Formula  Symmetry  Method  Result
Mn3As2  P-3m1, trigonal  DFT (r2SCAN)  volume of the unit cell (5 atoms) 92.95 Å³; volume per atom 18.59 Å³
D022 NbPd3  -  DFT (PBEsol)  conventional cell volume (Z = 2) 119.8 Å³; volume per atom 14.97 Å³
Zr4Ta4AgAu3  I4mm, tetragonal  SOGGA  unit cell volume (24 atoms) 444.0 Å³
Cu5RuO4  P2/m, monoclinic  DFT (r2SCAN)  conventional cell volume 116.7 Å³; number of atoms in the cell 10
LiMn4Ru2Pt4Cu  P4/mmm, tetragonal  DFT (r2SCAN)  unit cell volume (Z = 1) 166.3 Å³
Sr2GaSiN  P21/m, monoclinic  DFT (r2SCAN)  conventional cell volume (10 atoms) 231.7 Å³
Gd8C8Br3  Pmm2, orthorhombic  DFT (r2SCAN)  unit cell volume (19 atoms) 384.4 Å³
Ni3Cu4  R3m, rhombohedral  DFT (PBEsol)  unit cell volume (hexagonal axes) 227.9 Å³; number of atoms in the cell 21
Mg7Zn5O12  P4/mmm  DFT (r2SCAN)  cell volume 227.5 Å³; number of formula units Z 1
WB4  P63/mmc  BEEF-vdW  unit cell volume (Z = 2) 83.30 Å³
Ca2GaSb  Amm2, orthorhombic  DFT-LDA  unit-cell volume (Z = 2) 207.9 Å³
Ag2Au5  R-3m  DFT (r2SCAN)  volume of the conventional unit cell (hexagonal axes, 21 atoms) 367.2 Å³